Calculated properties

r2SCAN, harmonic predicts that NaBa3Ti5Ta3O21 (space group Cmc21) (element: Ti) has a one-dimensional root-mean-square displacement of titanium at 298 K from r2SCAN of 0.078 Å.